{"formula": "CFeMn2Zn", "sg": "P4/mmm", "xc": "PBEsol", "calculated VBM–CBM gap [eV]": 0.00}
{"formula": "Zr2AlC", "sg": "Cmcm", "xc": "HSE12s", "calculated VBM–CBM gap [eV]": 0.00}